Computed values

Formula & Symmetry & Theory & Result \\
\hline
In$_5$Cu & No. 164 & r2SCAN+SOC & cell volume V 141.5 Å³; number of atoms in the cell 6 \\
Mg4CdSnS6 & P2/m & GGA-PBEsol & unit-cell volume 226.9 Å³; number of formula units Z 1 \\
TlSe-type InGaTe$_2$ & - & LDA & unit-cell volume 435.1 Å³; number of formula units Z 4 \\
Ti$_3$TaPd & No. 12 & r²SCAN & cell volume 331.4 Å³; number of atoms in the cell 20 \\
Hf$_{19}$Os$_{25}$Ga$_{11}$ & No. 42 & r²SCAN & volume of the unit cell (220 atoms) 3553 Å³; volume per atom 16.15 Å³ \\
SnZrGe$_2$Se$_8$ & No. 25 & PBE+D3(BJ) & cell volume V (Z = 1) 287.7 Å³; volume per atom 23.97 Å³ \\
In2Al3Ga3N2As6 & C2 & GGA-PBE & cell volume V 682.5 Å³; number of atoms in the cell 32 \\
orthorhombic Sc$_2$Mo$_3$O$_{12}$ & - & r²SCAN & unit cell volume 1236 Å³; number of formula units Z 4 \\